Computed values

At the SevenNet-l3i5+D3(BJ) (machine-learned potential) level, InSbSe₃ [Cmc2₁, No. 36] shows a cell volume V of 525.9 Å³, a number of atoms in the cell of 20 and a volume per atom of 26.30 Å³.